Task: estimate the r2SCAN+rVV10 result for InGa4Sb5 (space group R3m) (at 300 K).
Answer: frequency at which the normalised accumulated lattice thermal conductivity for 100 nm crystallites reaches 50% 56 1/cm and frequency at which the normalised accumulated lattice thermal conductivity for 100 nm crystallites reaches 90% 117 1/cm

Task: estimate the r2SCAN+rVV10 result for ZnIn2Se2S2 (space group P1) (at 300 K).
Answer: frequency at which the normalised accumulated lattice thermal conductivity for 100 nm crystallites reaches 50% 43 1/cm and frequency at which the normalised accumulated lattice thermal conductivity for 100 nm crystallites reaches 90% 75 1/cm

Q: What does r2SCAN+rVV10 give for AgGaSiSe4 (space group #82) (calculated at 300 K)?
A: The frequency at which the normalised accumulated lattice thermal conductivity for 100 nm crystallites reaches 50% is 34 1/cm and the frequency at which the normalised accumulated lattice thermal conductivity for 100 nm crystallites reaches 90% is 82 1/cm.

Task: estimate the DFT (r2SCAN) result for LaAu2(SO4)4 (space group #12) (calculated at 600 K).
Answer: frequency at which the normalised accumulated lattice thermal conductivity for 100 nm crystallites reaches 50% 45 1/cm and frequency at which the normalised accumulated lattice thermal conductivity for 100 nm crystallites reaches 90% 431 1/cm